Simulation summary

Within r2SCAN+rVV10, BaTe2F10 (space group C2/c, no. 15) is found to have a √⟨u_a²⟩ of Ba at 298 K of 0.131 Å, a root-mean-square displacement of barium atoms along b at 298 K of 0.103 Å, a u_rms,∥c(Ba, 298 K) of 0.126 Å, a √⟨u_a²⟩ of Te at 298 K of 0.115 Å, a root-mean-square displacement of tellurium atoms along b at 298 K of 0.112 Å and a u_rms,∥c(Te, 298 K) of 0.128 Å.
Al2Ga2P3Sb (space group R3m, no. 160) was studied in HSE06, where its minimum optical phonon frequency ω_min at the Γ point (imaginary modes negative) equals 52.90 cm^-1.
Ga2CuPd2La (space group Cmmm, no. 65) was studied in r²SCAN, where its Cu 3d PDOS per atom integrated over occupied states equals 9.7, its barycentre of the filled part of the Cu 3d band referenced to the Fermi energy equals -3.35 eV, its Ga 4s PDOS per atom integrated over occupied states equals 1.2, its barycentre of the filled part of the Ga 4s band referenced to the Fermi energy equals -7.06 eV, its Ga 4p PDOS per atom integrated over occupied states equals 2.2 and its barycentre of the filled part of the Ga 4p band referenced to the Fermi energy equals -3.29 eV.
The (110) surface of Mg2B24C (space group P-4n2) (ending in half a plane of B over 2 B, from the bulk band edges) was studied in r²SCAN, where its E_vac − E_CBM equals 3.81 eV.
Na2SiO2(OH)2·5H2O (space group P21, no. 4) was studied in HSE06, where its calculated direct band gap equals 6.77 eV and its calculated SOC-corrected band gap equals 6.64 eV.
Within r²SCAN, Sn2Al3ZnY3 (space group P-62m, no. 189) is found to have a bulk modulus B of 76 GPa.
AlInZn3 (space group P63mc, no. 186) was studied in PBEsol (remark: doubtful: the k-mesh, or the interpolation on it, may be too coarse), where its electronic density of states near the Fermi level (within about 0.2 eV) equals 0.364 states/eV per atom.
Within r²SCAN, TaNb5Mo6 (space group Immm) is found to have a Ta 5d PDOS per atom integrated over occupied states of 3.9, a barycentre of the filled part of the Ta 5d band referenced to the Fermi energy of -2.10 eV, a Nb 4d PDOS per atom integrated over occupied states of 4.2, a barycentre of the filled part of the Nb 4d band referenced to the Fermi energy of -2.10 eV, a Mo 4d PDOS per atom integrated over occupied states of 5.3 and a barycentre of the filled part of the Mo 4d band referenced to the Fermi energy of -2.00 eV.
SnCuEr3S7 (space group P63, no. 173) was studied in r²SCAN, where its bulk modulus B equals 67 GPa.
GaSrN (space group P4/nmm, no. 129) was studied in r²SCAN, where its average volume per atom equals 18.7 Å3/atom.
Within PBEsol+SOC, Au substituting for Mg in MgHfN2 (space group I41/amd) (1 in 8) (remark: doubtful) is found to have a net spin magnetization integrated over the cell of 0.369 μ_B, a highest spin moment of any atom of 0.129 μ_B and a largest orbital moment magnitude on any atom of 0.062 μ_B.
Within r²SCAN, AlZnCuY (space group F-43m, no. 216) is found to have a real permittivity ε′ at 633 nm of 11 and an imaginary dielectric function ε2(633 nm) of 29.
Neutral V_{B} in BiGa2AlB4O12 (space group C2, no. 5) (4c site (0.22, 0.28, 0.06), under B-rich conditions) was studied in r²SCAN, where its formation energy before geometry optimization equals 11.25 eV and its change in total magnetic moment equals 1 μ_B.
Conduction-band electrons in anti-K2NiF4-type Ca4Sb2O was studied in HSE06 with spin–orbit coupling, where its Seebeck coefficient at 300 K and a carrier concentration of 1e+18 cm⁻³ equals -341 μV/K, its Seebeck coefficient at 300 K and a carrier concentration of 1e+19 cm⁻³ equals -158 μV/K and its Seebeck coefficient at 300 K and a carrier concentration of 1e+20 cm⁻³ equals -45 μV/K.
rhombohedral KNbO3 (space group R3m) (+1.5% shear strain between [11-20] and [1-100]) was studied in r²SCAN (remark: doubtful), where its orientationally averaged effective hole mass (harmonic average) equals 1.569 mₑ.
InCs2SbI6 (space group Fm-3m, no. 225) was studied in LC-ωPBE (remark: doubtful: the run may have ended in a false, metastable or unconverged electronic or spin state), where its calculated lowest direct band-gap energy E_dir equals 5.920 eV.